DFT results

| crystal | space group | functional | formation enthalpy [eV atom⁻¹] |
|---|---|---|---|
| Y2SeH4 | R-3m, rhombohedral | DFT-PBEsol | -1.05 |